Computed values

* I4/mmm TiGa3(112) on Im-3m Nb(100): r2SCAN+rVV10 work of separation 3.45 J/m², shortest distance across 2.63 Å, contact potential 0.49 eV
* Pb5Te4Se [I4/mmm]: r2SCAN+rVV10 bulk modulus 46 GPa
* InCo2La2 [Pbam]: DFT (r2SCAN) states at the Fermi level 0.69 per eV per atom
* manganese mononitride (MnN) [R-3c]: DFT (r2SCAN) largest atomic moment 2.78 μB, magnetisation 0.00 T, size of the spin polarisation at Fermi level 0.00 %, lead of parallel spins over the best other order -236 meV per magnetic atom [expt.: MnN (θ, tetragonally distorted rocksalt, I4/mmm): ordered moment = 3.3 μB (for Mn, 298 K, neutron powder diffraction)]